Within r2SCAN with spin–orbit coupling, monoclinic C7H5N3OS (No. 14) is found to have a spin-orbit-induced spin splitting in the valence band of 0.00 meV, a coefficient α of the SOC-induced valence-band spin splitting of 0.00 eV Å, a spin splitting of the conduction band of 0.00 meV and a spin-splitting strength α in the conduction band of 0.00 eV Å. Within r2SCAN with spin–orbit coupling, tetragonal FrInH4 (No. 141) is found to have a spin-orbit-induced spin splitting in the valence band of 0.00 meV, a coefficient α of the SOC-induced valence-band spin splitting of 0.00 eV Å, a spin splitting of the conduction band of 0.00 meV and a spin-splitting strength α in the conduction band of 0.00 eV Å. Within r2SCAN with spin–orbit coupling, orthorhombic KY2AgS4 (No. 63) is found to have a spin-orbit-induced spin splitting in the valence band of 0.00 meV, a coefficient α of the SOC-induced valence-band spin splitting of 0.00 eV Å, a spin splitting of the conduction band of 0.00 meV and a spin-splitting strength α in the conduction band of 0.00 eV Å. rhombohedral barium orthovanadate (No. 166) was studied in r2SCAN with spin–orbit coupling, where its spin-orbit-induced spin splitting in the valence band equals 0.00 meV, its coefficient α of the SOC-induced valence-band spin splitting equals 0.00 eV Å, its spin splitting of the conduction band equals 0.00 meV and its spin-splitting strength α in the conduction band equals 0.00 eV Å. Within r2SCAN with spin–orbit coupling, Y2O2(CN2) (P63/mmc) is found to have a spin-orbit-induced spin splitting in the valence band of 0.00 meV, a coefficient α of the SOC-induced valence-band spin splitting of 0.00 eV Å, a spin splitting of the conduction band of 0.00 meV and a spin-splitting strength α in the conduction band of 0.00 eV Å. Within r2SCAN with spin–orbit coupling, trigonal Rb3La(PO4)2 (No. 164) is found to have a spin-orbit-induced spin splitting in the valence band of 0.00 meV, a coefficient α of the SOC-induced valence-band spin splitting of 0.00 eV Å, a spin splitting of the conduction band of 0.00 meV and a spin-splitting strength α in the conduction band of 0.00 eV Å. Within r2SCAN with spin–orbit coupling, orthorhombic LiLaCe2N4 (No. 63) is found to have a spin-orbit-induced spin splitting in the valence band of 0.00 meV, a coefficient α of the SOC-induced valence-band spin splitting of 0.00 eV Å, a spin splitting of the conduction band of 0.00 meV and a spin-splitting strength α in the conduction band of 0.00 eV Å. Within r2SCAN with spin–orbit coupling, monoclinic BTO (No. 12) is found to have a spin-orbit-induced spin splitting in the valence band of 0.00 meV, a coefficient α of the SOC-induced valence-band spin splitting of 0.00 eV Å, a spin splitting of the conduction band of 0.00 meV and a spin-splitting strength α in the conduction band of 0.00 eV Å. Within r2SCAN with spin–orbit coupling, monoclinic AgHgBrF2 (No. 11) is found to have a spin-orbit-induced spin splitting in the valence band of 0.00 meV, a coefficient α of the SOC-induced valence-band spin splitting of 0.00 eV Å, a spin splitting of the conduction band of 0.00 meV and a spin-splitting strength α in the conduction band of 0.00 eV Å. Within r2SCAN with spin–orbit coupling, monoclinic C7H10N2O5 (No. 4) is found to have a spin-orbit-induced spin splitting in the valence band of 0.00 meV and a spin splitting of the conduction band of 0.00 meV. Within r2SCAN with spin–orbit coupling, penkvilksite-1M (Na2TiSi4O11·2H2O) is found to have a spin-orbit-induced spin splitting in the valence band of 0.00 meV, a coefficient α of the SOC-induced valence-band spin splitting of 0.00 eV Å, a spin splitting of the conduction band of 0.00 meV and a spin-splitting strength α in the conduction band of 0.00 eV Å. Within r2SCAN with spin–orbit coupling, triclinic C10H4Cl5NO2S (No. 2) is found to have a spin-orbit-induced spin splitting in the valence band of 0.00 meV, a coefficient α of the SOC-induced valence-band spin splitting of 0.00 eV Å, a spin splitting of the conduction band of 0.00 meV and a spin-splitting strength α in the conduction band of 0.00 eV Å. köttigite (Zn3(AsO4)2·8H2O) was studied in r2SCAN with spin–orbit coupling, where its spin-orbit-induced spin splitting in the valence band equals 0.00 meV, its coefficient α of the SOC-induced valence-band spin splitting equals 0.00 eV Å, its spin splitting of the conduction band equals 0.00 meV and its spin-splitting strength α in the conduction band equals 0.00 eV Å. monoclinic Pd(SO4)2·2H2O (No. 14) was studied in r2SCAN with spin–orbit coupling, where its spin-orbit-induced spin splitting in the valence band equals 0.00 meV, its coefficient α of the SOC-induced valence-band spin splitting equals 0.00 eV Å, its spin splitting of the conduction band equals 0.00 meV and its spin-splitting strength α in the conduction band equals 0.00 eV Å. triclinic lead orthosilicate (No. 2) was studied in r2SCAN with spin–orbit coupling, where its spin-orbit-induced spin splitting in the valence band equals 0.00 meV, its coefficient α of the SOC-induced valence-band spin splitting equals 0.00 eV Å, its spin splitting of the conduction band equals 0.00 meV and its spin-splitting strength α in the conduction band equals 0.00 eV Å. orthorhombic SrCa2PdO5 (No. 71) was studied in r2SCAN with spin–orbit coupling, where its spin-orbit-induced spin splitting in the valence band equals 0.00 meV, its coefficient α of the SOC-induced valence-band spin splitting equals 0.00 eV Å, its spin splitting of the conduction band equals 0.00 meV and its spin-splitting strength α in the conduction band equals 0.00 eV Å. Within r2SCAN with spin–orbit coupling, monoclinic ordered In0.5Ga0.5F2 (No. 12) is found to have a spin-orbit-induced spin splitting in the valence band of 0.00 meV, a coefficient α of the SOC-induced valence-band spin splitting of 0.00 eV Å, a spin splitting of the conduction band of 0.00 meV and a spin-splitting strength α in the conduction band of 0.00 eV Å. monoclinic CaH2P4O12 (No. 14) was studied in r2SCAN with spin–orbit coupling, where its spin-orbit-induced spin splitting in the valence band equals 0.00 meV, its coefficient α of the SOC-induced valence-band spin splitting equals 0.00 eV Å, its spin splitting of the conduction band equals 0.00 meV and its spin-splitting strength α in the conduction band equals 0.00 eV Å. Within r2SCAN with spin–orbit coupling, YAuTe2 (Cm) is found to have a spin-orbit-induced spin splitting in the valence band of 26 meV, a coefficient α of the SOC-induced valence-band spin splitting of 0.84 eV Å, a spin splitting of the conduction band of 0.00 meV and a spin-splitting strength α in the conduction band of 0.08 eV Å. Within r2SCAN with spin–orbit coupling, trigonal rubidium hexafluorohafnate (No. 164) is found to have a spin-orbit-induced spin splitting in the valence band of 0.00 meV, a coefficient α of the SOC-induced valence-band spin splitting of 0.00 eV Å, a spin splitting of the conduction band of 0.00 meV and a spin-splitting strength α in the conduction band of 0.00 eV Å. Within r2SCAN with spin–orbit coupling, monoclinic C13H11F6N4P (No. 11) is found to have a spin-orbit-induced spin splitting in the valence band of 0.00 meV, a coefficient α of the SOC-induced valence-band spin splitting of 0.00 eV Å, a spin splitting of the conduction band of 0.00 meV and a spin-splitting strength α in the conduction band of 0.00 eV Å. Within r2SCAN with spin–orbit coupling, Mg8B5N10I (Imma) is found to have a spin-orbit-induced spin splitting in the valence band of 0.00 meV, a coefficient α of the SOC-induced valence-band spin splitting of 0.00 eV Å, a spin splitting of the conduction band of 0.00 meV and a spin-splitting strength α in the conduction band of 0.00 eV Å. monoclinic ZrOSCl6 (No. 14) was studied in r2SCAN with spin–orbit coupling, where its spin-orbit-induced spin splitting in the valence band equals 0.00 meV, its coefficient α of the SOC-induced valence-band spin splitting equals 0.00 eV Å, its spin splitting of the conduction band equals 0.00 meV and its spin-splitting strength α in the conduction band equals 0.00 eV Å. Within r2SCAN with spin–orbit coupling, monoclinic YAgTeSe (No. 4) is found to have a spin-orbit-induced spin splitting in the valence band of 7 meV, a coefficient α of the SOC-induced valence-band spin splitting of 0.26 eV Å and a spin splitting of the conduction band of 8 meV. Within r2SCAN with spin–orbit coupling, orthorhombic C2H2Cl2N2PbS2 (No. 19) is found to have a spin-orbit-induced spin splitting in the valence band of 6 meV, a coefficient α of the SOC-induced valence-band spin splitting of 0.18 eV Å, a spin splitting of the conduction band of 150 meV and a spin-splitting strength α in the conduction band of 0.62 eV Å. Within r2SCAN with spin–orbit coupling, monoclinic Mg2UO2(PO4)2 (No. 12) is found to have a spin-orbit-induced spin splitting in the valence band of 0.00 meV, a coefficient α of the SOC-induced valence-band spin splitting of 0.00 eV Å, a spin splitting of the conduction band of 0.00 meV and a spin-splitting strength α in the conduction band of 0.00 eV Å. Within r2SCAN with spin–orbit coupling, AlNbO4 (Pbcn) is found to have a spin-orbit-induced spin splitting in the valence band of 0.00 meV, a coefficient α of the SOC-induced valence-band spin splitting of 0.00 eV Å, a spin splitting of the conduction band of 0.00 meV and a spin-splitting strength α in the conduction band of 0.00 eV Å. rhombohedral Ba2MgTe3O12 (No. 166) was studied in r2SCAN with spin–orbit coupling, where its spin-orbit-induced spin splitting in the valence band equals 0.00 meV, its coefficient α of the SOC-induced valence-band spin splitting equals 0.00 eV Å, its spin splitting of the conduction band equals 0.00 meV and its spin-splitting strength α in the conduction band equals 0.00 eV Å. triclinic C12H9AgN4O3 (No. 2) was studied in r2SCAN with spin–orbit coupling, where its spin-orbit-induced spin splitting in the valence band equals 0.00 meV, its coefficient α of the SOC-induced valence-band spin splitting equals 0.00 eV Å, its spin splitting of the conduction band equals 0.00 meV and its spin-splitting strength α in the conduction band equals 0.00 eV Å. Ga2(SeO3)3 (P63/m) was studied in r2SCAN with spin–orbit coupling, where its spin-orbit-induced spin splitting in the valence band equals 0.00 meV, its coefficient α of the SOC-induced valence-band spin splitting equals 0.00 eV Å, its spin splitting of the conduction band equals 0.00 meV and its spin-splitting strength α in the conduction band equals 0.00 eV Å. monoclinic C16H18FNO2 (No. 5) was studied in r2SCAN with spin–orbit coupling, where its spin-orbit-induced spin splitting in the valence band equals 0.00 meV and its spin splitting of the conduction band equals 0.00 meV. monoclinic Na2Pb2US6 (No. 12) was studied in r2SCAN with spin–orbit coupling, where its spin-orbit-induced spin splitting in the valence band equals 0.00 meV, its coefficient α of the SOC-induced valence-band spin splitting equals 0.00 eV Å, its spin splitting of the conduction band equals 0.00 meV and its spin-splitting strength α in the conduction band equals 0.00 eV Å.